Calculated properties

- Na4Pt3 (P6/mmm, hexagonal): r2SCAN states at the Fermi level 0.28 per eV per atom
- Zr6IrIn (R-3): r2SCAN states at the Fermi level 1.02 per eV per atom
- V5WRu6 (P2/m, monoclinic): r2SCAN states at the Fermi level 0.72 per eV per atom
- BaAg2GaTe4 (I-42m, tetragonal): r2SCAN+rVV10 states at the Fermi level 0.42 per eV per atom